Formula	Symmetry	Method	Magnetic moment [μB/formula unit]
YbAlF5	C2/c	DFT (r2SCAN)	0.00